Calculated properties

We ran r2SCAN on the samarium rhodium boride SmRh$_{4}$B$_{4}$ (P4$_{2}$/nmc) and found that its rms vibrational amplitude of samarium along a single axis at T = 0 K is 0.033 Å, its rms vibrational amplitude of rhodium along a single axis at T = 0 K is 0.034 Å and its rms vibrational amplitude of boron along a single axis at T = 0 K is 0.063 Å.